According to hybrid DFT (HSE06), Rb2Cu2PdBr6 in C2/m has a theoretical energy band gap of 1.66 eV.
At the DFT (r2SCAN) level, Sr2Al7Si in P-4m2, no. 115 shows an elastic constant C11 of 89.4 GPa, an elastic constant C12 of 43.6 GPa, an elastic constant C13 of 33.3 GPa, an elastic constant C33 of 130 GPa, an elastic constant C44 of 36.0 GPa and an elastic constant C66 of 28.1 GPa.
According to DFT (r2SCAN), orthorhombic Cd2SnO4 has a mass density of 7.62 g/cc, an E_compound − E_competing phases of -16 meV atom⁻¹ and a cohesive energy of the solid of 3.94 eV atom⁻¹.
According to r2SCAN+rVV10, YZrBi in I4/mmm, no. 139 has an Y 4d contribution to N(EF) in states per eV per Y atom of 1.06, a Zr 4d contribution to N(EF) in states per eV per Zr atom of 0.99, a Bi 6s contribution to N(EF) in states per eV per Bi atom of 0.008 and a Bi 6p contribution to N(EF) in states per eV per Bi atom of 0.077.
According to r2SCAN+rVV10 shifted to the HSE06 gap, RbLiPbCl6 in P312, no. 149 has a direct absorption edge (α = 1 μm⁻¹) of 3.00 eV, a theoretical E_onset − Eg of 0.09 eV, a direct absorption edge (α = 10 μm⁻¹) of 3.17 eV, an α_dir(589 nm) of 0.00 per μm and a theoretical maximum power conversion efficiency of a 0.5 μm thick solar cell from direct absorption of 4.7 %.
According to r2SCAN+rVV10 with HSE06 band edges, Ar (110) [Fm-3m] deposited on HfO2 (011) [Pbca], lattice match 2 has a valence band offset (Ar relative to HfO2) of -3.83 eV and a conduction band offset (Ar relative to HfO2) of 0.569 eV.
At the DFT (r2SCAN) level, IrCu4Zn5 in P4/mmm, no. 123 shows a real permittivity ε′ at 633 nm of -13 and an imaginary part of the relative permittivity at 633 nm of 9.4.
At the DFT (r2SCAN) level, Sc2RuIn in P4/mmm, no. 123 shows a λ⟨ω²⟩ (r2SCAN, with any SOC correction) of 83 meV² and an Allen-Dynes logarithmic average frequency ωln (r2SCAN, any SOC correction included) of 15.9 meV.
According to DFT (r2SCAN), Sr6CaSn(BO3)6 in R-3 has an average on-site harmonic force constant for strontium of 114 N/m, an average on-site harmonic force constant for calcium of 139 N/m, an average on-site harmonic force constant for tin of 466 N/m, an average on-site harmonic force constant for boron of 616 N/m and an average on-site harmonic force constant for oxygen of 304 N/m.
According to DFT (r2SCAN), Ca3UHf2N6 in C2/m, no. 12 has a DOS at EF with SOC of 0.27 per eV per atom.
According to DFT (r2SCAN), Cu2Ga3 in C2/c, no. 15 has an interband contribution to ε2 at 3 eV of 12 and an interband contribution to ε2 at 5 eV of 6.0.
According to vdW-DF-cx, Ca3Mn2N4 in C2/m (no spin) has an electronic DOS in a window of about ±0.4 eV centered on the Fermi energy of 0.527 states/eV per atom.